Simulation summary

* tetragonal hafnium titanate (space group I4_1/a, #88): r2SCAN meta-GGA mean electron effective mass 3.00 electron masses
* triclinic C11H12ClF3N2O2RuS (space group P-1, #2): r2SCAN+rVV10 mean electron effective mass 12.00 electron masses
* monoclinic Ga5P3As2 (space group C2, #5), under biaxial strain of -3% in the (010) plane, other dimensions fixed: r2SCAN meta-GGA mean electron effective mass 0.30 electron masses
* cubic TiMnRhGe (space group F-43m, #216): r2SCAN meta-GGA mean electron effective mass 2.40 electron masses